Compound & Symmetry & Functional & Shear sound speed (polycrystalline) [km/s] & Elastic-constant Debye temperature TD [K] \\
\hline
Cu2Ga2Te3S & C2 & PET-MAD-S 1.6 (machine-learned potential) & 2.187 & 248.7 \\
Ga2Al2P3Sb & Cmm2 & GFN1-xTB (tight binding) & 2.971 & 347.9 \\
Li3AgPb4Te4F4 & I-42m, No. 121 & PET-MAD-S 1.6 (machine-learned potential) & 1.460 & 173.6 \\
Al4PAsSb2 & Amm2, No. 38 & r²SCAN & 3.235 & 364.1 \\
Nb3VW2 & P3m1, No. 156 & PET-MAD-S 1.6 (machine-learned potential) & 1.947 & 256.0 \\
Cs2IrClBr5 & I4mm, No. 107 & GGA-PBEsol & 1.069 & 111.8 \\
InGa3AsP3 & Amm2, No. 38 & GGA-PBEsol & 3.049 & 359.9 \\
Ta3NbSe3S3 & Pm & PET-OMat-S (machine-learned potential) & 2.261 & 278.7 \\
AgCuIn2Se3S & P1, No. 1 & GGA-PBEsol & 1.821 & 209.5 \\
MgCd3STe3 & Pm & GGA-PBEsol & 1.650 & 175.4 \\
RbCsNa2SeS & Imm2, No. 44 & GGA-PBEsol & 1.748 & 186.8 \\